Calculated properties

* amorphous Ge48Te37S15: r2SCAN+rVV10 (remark: a learned potential made the glass) material density 5.09 g/cc
* a-Hf-Si-Al-O (cation ratio Hf:Si:Al = 45:32:23): r2SCAN+rVV10 (remark: a learned potential made the glass) material density 5.701 g/cc, Young modulus 108.291 GPa, average cation coordination number 5.130, mean nearest-neighbour bond distance 1.922 Å, formation energy -3.327 eV/atom
* Ga2MgGeN4 (#62): r2SCAN meta-GGA D_calc 5.19 g/cc, energy above the lowest-energy combination of other phases 32 meV per atom, atomisation energy per atom 4.46 eV/atom
* ZrTa3Pt2Ge4 (P-1): r2SCAN meta-GGA D_calc 12.97 g/cc, nearest-neighbor distance averaged over all atoms 2.533 Å, lattice parameter along the a axis 5.522 Å, length of lattice vector b 7.651 Å, lattice parameter c 8.713 Å
* Na2ZrI6 (P-31m): r2SCAN+rVV10 D_calc 4.45 g/cc, atomisation energy per atom 3.09 eV/atom
* SnK2S2 (#14): r2SCAN+rVV10 D_calc 2.83 g/cc, energy above the lowest-energy combination of other phases 60 meV per atom, atomisation energy per atom 3.37 eV/atom
* Ga2MgLuSrS6F (#149): r2SCAN+rVV10 D_calc 3.91 g/cc, energy above the lowest-energy combination of other phases 148 meV per atom, atomisation energy per atom 4.59 eV/atom
* titanium-cobalt metallic glass (56 at.% Ti and 44 at.% Co): r2SCAN meta-GGA (remark: a learned potential made the glass) material density 6.37 g/cc
* a-Si29.6Sr8.4O50.9N11.2: a learned potential mass density ρ_m 2.943 g/cc, number density (ρ_N) 69.930 atoms/nm³, average cation coordination number 4.619
* CoTiO3 (R3c): r2SCAN+U D_calc 4.99 g/cc, energy above the lowest-energy combination of other phases 19 meV per atom [observed: CoTiO3 (R-3): density 5 g/cm³]
* PaRb2F7 (#15): r2SCAN meta-GGA D_calc 5.34 g/cc, energy above the lowest-energy combination of other phases -20 meV per atom, atomisation energy per atom 5.14 eV/atom
* PtTeO3 (#11): r2SCAN+rVV10 D_calc 7.909 g/cc, nearest-neighbor distance averaged over all atoms 1.932 Å, lattice parameter along the a axis 4.013 Å, length of lattice vector b 6.524 Å, lattice parameter c 6.042 Å, angle between the a and c axes of the conventional cell 100.3 deg
* Mo3Rh2O12 (#65): r2SCAN+U D_calc 5.91 g/cc, energy above the lowest-energy combination of other phases 125 meV per atom, N(E_F) 0.23 per eV per atom
* PbCdAgCuSe2Te2 (#1): r2SCAN meta-GGA D_calc 6.283 g/cc, nearest-neighbor distance averaged over all atoms 2.550 Å, lattice parameter along the a axis 6.266 Å, length of lattice vector b 6.266 Å, lattice parameter c 7.492 Å, mean bond length between the Pb site and its 4 nearest neighbours 2.827 Å
* SnZnSbP (#24): r2SCAN meta-GGA D_calc 5.22 g/cc, atomisation energy per atom 2.80 eV/atom
* NaLiCdSnTe4 (I-4): HSE06 hybrid DFT D_calc 4.475 g/cc, nearest-neighbor distance averaged over all atoms 2.812 Å, lattice parameter along the a axis 6.891 Å, lattice parameter c 12.05 Å, mean separation ⟨d⟩ between sodium and its 4 closest neighbors 3.087 Å, mean separation ⟨d⟩ between lithium and its 4 closest neighbors 2.793 Å